First-principles data

[GGA-PBEsol] Sc2InS (R3m): cell volume V (hexagonal axes) = 243.4 Å³, number of formula units Z = 3, volume per atom = 20.28 Å³